Task: estimate the HSE result for MgMn2O8 (space group P-3m1).
Answer: computed lowest direct bandgap 2.84 eV and computed band gap with SOC 2.74 eV

Q: What does HSE give for BaAlF5 (space group P212121)?
A: The computed lowest direct bandgap is 10.01 eV.

Q: What does HSE give for MgHg2S3 (space group Cmc21)?
A: The computed lowest direct bandgap is 1.75 eV, the computed band gap with SOC is 1.74 eV and the computed lowest direct energy gap with spin–orbit effects is 1.74 eV.

Q: What does HSE give for RbAgZrSe3 (space group P21/m)?
A: The computed lowest direct bandgap is 1.32 eV and the computed band gap with SOC is 1.19 eV.